Computed values

Q: What does PBE+D3(BJ) give for B4 MgSe?
A: The cell volume V is 103.2 Å³ and the number of formula units Z is 2.

Q: What does r2SCAN+rVV10 give for Sc<sub>5</sub>NS<sub>4</sub> (Immm, No. 71)?
A: The conventional cell volume (20 atoms) is 324.6 Å³.

Q: What does PBEsol give for Ta<sub>2</sub>O<sub>5</sub> (I4<sub>1</sub>/amd, No. 141)?
A: The unit-cell volume (Z = 4) is 385.8 Å³ and the volume per atom is 13.78 Å³.

Task: estimate the PBEsol result for VC (P-6m2, No. 187).
Answer: cell volume (2 atoms) 18.07 Å³

Q: What does PBEsol give for cubic perovskite BaTiO<sub>3</sub>?
A: The volume of the conventional unit cell (Z = 1) is 62.67 Å³ and the volume per atom is 12.53 Å³.

Task: estimate the r²SCAN result for Np<sub>2</sub>Ni<sub>2</sub>In (P4/mbm, No. 127).
Answer: conventional cell volume 199.3 Å³ and number of atoms in the cell 10

Task: estimate the RPBE result for Ti<sub>4</sub>C<sub>3</sub>N (Pm-3m, No. 221).
Answer: unit cell volume 81.68 Å³, number of atoms in the cell 8 and volume per atom 10.21 Å³

Q: What does MACE-MPA-0 (machine-learned potential) give for AgCuAuSn (F-43m, No. 216)?
A: The volume of the conventional unit cell is 288.5 Å³, the number of formula units Z is 4 and the volume per atom is 18.03 Å³.